GGA-PBEsol predicts that a cubic EuPd3(111) slab (space group Pm-3m) (7.1-Å-thick slab) has an electron spin polarization in an energy window around EF of 79.94 % and a maximum spin magnetic moment on a single atom of 6.617 μB.